Computed values

Compound & Symmetry & Functional & Remark & Onset of direct absorption at 1 per μm [eV] & Calculated onset above band gap [eV] & Onset of direct absorption at 10 per μm [eV] & Direct absorption at 589 nm [per μm] & Efficiency of an ideal solar cell 0.5 μm thick by direct absorption [%] \\
\hline
monoclinic PbRb2Cl4F2 & C2/m & r²SCAN+rVV10 shifted to the HSE06 gap & - & 3.51 & 0.43 & 3.69 & 0.00 & 1.2 \\
monoclinic BiYO2S & P2_1/m & r²SCAN shifted to the HSE06 gap & - & 3.65 & 0.66 & 3.99 & 0.00 & 0.6 \\
SrMoF5 & C2/c & r²SCAN+U shifted to the HSE06 gap & - & 4.75 & 0.86 & 7.80 & 0.00 & 0.0 \\
orthorhombic ZnTeO3 & Pbca & r²SCAN shifted to the HSE06 gap & - & 4.93 & 0.02 & 5.07 & 0.00 & 0.0 \\
monoclinic NbNdBa2O6 & C2/m & r²SCAN shifted to the HSE06 gap & 4f levels left out & 4.78 & 0.22 & 4.97 & 0.00 & 0.0 \\
SrLaGa3O7 & Cmm2 & r²SCAN shifted to the HSE06 gap & - & 5.10 & 0.05 & 5.89 & 0.00 & 0.0 \\
rhombohedral UCsCl6 & R-3m & r²SCAN+U shifted to the HSE06 gap & - & 3.91 & 0.21 & 4.26 & 0.00 & 0.1 \\
monoclinic C13H13BrO3 & Cc & r²SCAN+rVV10 shifted to the HSE06 gap & - & 4.99 & 0.01 & 5.05 & 0.00 & 0.0 \\
trigonal PdCs2TeO6 & P-3m1 & r²SCAN shifted to the HSE06 gap & - & 4.03 & 0.25 & 4.09 & 0.00 & 0.0 \\
trigonal LaAgSe2O8 & P-3m1 & r²SCAN shifted to the HSE06 gap & - & 5.46 & 0.84 & 6.53 & 0.00 & 0.0 \\
monoclinic LiRb2BO3 & C2 & r²SCAN shifted to the HSE06 gap & - & 6.19 & 0.95 & 7.37 & 0.00 & 0.0 \\
triclinic C13H14AgClN2O4S2 & P-1 & r²SCAN+rVV10 shifted to the HSE06 gap & - & 3.64 & 0.04 & 4.47 & 0.00 & 0.7 \\
rhombohedral Na2NiC2O6 & R-3 & r²SCAN+U shifted to the HSE06 gap & - & 5.43 & 0.29 & 5.92 & 0.00 & 0.0 \\
monoclinic C18H15BrO3 & P2_1 & r²SCAN+rVV10 shifted to the HSE06 gap & - & 3.95 & 0.20 & 4.22 & 0.00 & 0.1 \\
monoclinic ThRbSe2F & P2_1/m & r²SCAN+rVV10 shifted to the HSE06 gap & - & 3.60 & 0.20 & 3.74 & 0.00 & 1.0 \\
K4TiS4 & P42/nmc & r²SCAN+rVV10 shifted to the HSE06 gap & - & 3.87 & 0.13 & 3.93 & 0.00 & 0.1 \\
triclinic C22H16Cd2N6O8 & P-1 & r²SCAN+rVV10 shifted to the HSE06 gap & - & 2.93 & 0.12 & 3.09 & 0.00 & 4.5 \\
triclinic C14H16CoO9 & P-1 & r²SCAN+rVV10 shifted to the HSE06 gap & - & 5.15 & 1.47 & 5.20 & 0.00 & 0.0 \\
orthorhombic Nd2LiHO3 & Immm & r²SCAN shifted to the HSE06 gap & 4f levels left out & 4.16 & 1.09 & 5.02 & 0.00 & 0.0 \\
monoclinic Ga2SrBr4 & C2/m & r²SCAN+rVV10 shifted to the HSE06 gap & - & 3.31 & 0.22 & 3.39 & 0.00 & 2.0 \\
monoclinic SmBaCl5 & C2/c & r²SCAN+rVV10 shifted to the HSE06 gap & 4f levels left out & 5.61 & 0.30 & 6.49 & 0.00 & 0.0 \\
CaZn(AsO4)(OH) & P212121 & r²SCAN shifted to the HSE06 gap & - & 5.74 & 0.87 & 6.45 & 0.00 & 0.0 \\
Ge(BF4)2 & C2/m & r²SCAN+rVV10 shifted to the HSE06 gap & - & 6.93 & 0.05 & 6.95 & 0.00 & 0.0 \\
monoclinic Rb2OHBr & P2_1/m & r²SCAN+rVV10 shifted to the HSE06 gap & - & 5.21 & 0.16 & 6.59 & 0.00 & 0.0 \\